Computed values

Formula, Symmetry, Functional, Result
Sr2CePaP4, P2/m, r2SCAN+rVV10, minimum Pa–P interatomic distance 2.77 Å; minimum Ce–P interatomic distance 2.92 Å; minimum Sr–P interatomic distance 3.04 Å
Ba2Sc2O5, Ima2, r2SCAN meta-GGA, minimum Sc–O interatomic distance 1.97 Å; minimum Ba–O interatomic distance 2.68 Å
C11H15N3O7, P-1, r2SCAN+rVV10, minimum H–O interatomic distance 1.02 Å; minimum H–N interatomic distance 1.03 Å; minimum C–H interatomic distance 1.08 Å; minimum C–O interatomic distance 1.23 Å; minimum O–N interatomic distance 1.23 Å; shortest C–C distance 1.38 Å
CaFeInO4, Cmcm, r2SCAN+U, minimum Fe–O interatomic distance 1.87 Å; minimum In–O interatomic distance 2.04 Å; minimum Ca–O interatomic distance 2.34 Å
Sr3IrO6, R-3, r2SCAN meta-GGA, minimum Ir–O interatomic distance 1.94 Å; minimum Sr–O interatomic distance 2.45 Å
ZrVSi, P4/nmm, r2SCAN meta-GGA, minimum V–Si interatomic distance 2.55 Å; minimum Zr–Si interatomic distance 2.73 Å
Hf2Ni9Ge, P4/mmm, r2SCAN meta-GGA, minimum Ni–Ge interatomic distance 2.48 Å; shortest Ni–Ni distance 2.48 Å; minimum Hf–Ni interatomic distance 2.59 Å
Th4PaO10, I4/m, r2SCAN meta-GGA, minimum Pa–O interatomic distance 2.40 Å; minimum Th–O interatomic distance 2.42 Å
Ti4Co3Zn, Pmmm, r2SCAN meta-GGA, minimum Ti–Co interatomic distance 2.55 Å; minimum Ti–Zn interatomic distance 2.63 Å
KNa2Zn2F7, I4/mmm, r2SCAN meta-GGA, minimum Zn–F interatomic distance 1.96 Å; minimum Na–F interatomic distance 2.17 Å; minimum K–F interatomic distance 2.84 Å
ZrNb3In2C2, P3m1, r2SCAN meta-GGA, minimum Nb–C interatomic distance 2.20 Å; minimum Zr–C interatomic distance 2.27 Å; minimum Nb–In interatomic distance 3.04 Å
technetium tribromide (TcBr3), Pmmn, r2SCAN+rVV10, minimum Tc–Br interatomic distance 2.51 Å
Ba2YGeSe5, Cmc21, r2SCAN+rVV10, minimum Ge–Se interatomic distance 2.39 Å; minimum Y–Se interatomic distance 2.74 Å; minimum Ba–Se interatomic distance 3.25 Å
Sc11Pt4In9, Cmmm, r2SCAN meta-GGA, minimum Sc–Pt interatomic distance 2.68 Å; minimum Pt–In interatomic distance 2.95 Å; minimum Sc–In interatomic distance 3.04 Å
CdInVCl6, C2, r2SCAN+U+rVV10, minimum V–Cl interatomic distance 2.38 Å; minimum Cd–Cl interatomic distance 2.61 Å; minimum In–Cl interatomic distance 3.07 Å
HfNi2Si3, I4/mmm, r2SCAN meta-GGA, minimum Ni–Si interatomic distance 2.21 Å; minimum Hf–Si interatomic distance 2.86 Å
Y8CoIn3, P63mc, r2SCAN meta-GGA, minimum Y–Co interatomic distance 2.74 Å; minimum Y–In interatomic distance 3.08 Å
Sr4BiNTe, Cmcm, r2SCAN+rVV10, minimum Sr–N interatomic distance 2.55 Å; minimum Sr–Bi interatomic distance 3.36 Å; minimum Sr–Te interatomic distance 3.43 Å
Ca2IrPd3Sb4, P-4m2, r2SCAN meta-GGA, minimum Pd–Sb interatomic distance 2.58 Å; minimum Ir–Sb interatomic distance 2.65 Å; minimum Ca–Sb interatomic distance 3.41 Å
BaAgScSeS2, Cmcm, r2SCAN meta-GGA, minimum Ag–S interatomic distance 2.46 Å; minimum Ag–Se interatomic distance 2.59 Å; minimum Sc–S interatomic distance 2.71 Å; minimum Ba–Se interatomic distance 3.18 Å
C13H11N3O5, P21, r2SCAN+rVV10, minimum H–O interatomic distance 0.98 Å; minimum H–N interatomic distance 1.02 Å; minimum C–H interatomic distance 1.08 Å; minimum C–O interatomic distance 1.23 Å; minimum O–N interatomic distance 1.23 Å; minimum C–N interatomic distance 1.31 Å
CaYbSbI, R3m, r2SCAN+rVV10, minimum Yb–Sb interatomic distance 3.05 Å; minimum Ca–Sb interatomic distance 3.07 Å; minimum Yb–I interatomic distance 3.35 Å
Hg3MoSe2F6, P-1, r2SCAN+U, minimum Mo–F interatomic distance 1.94 Å; minimum Hg–Se interatomic distance 2.50 Å
kappa-phase Hf9Mo4S, -, r2SCAN meta-GGA, minimum Hf–S interatomic distance 2.66 Å; shortest Mo–Mo distance 2.69 Å; minimum Hf–Mo interatomic distance 2.86 Å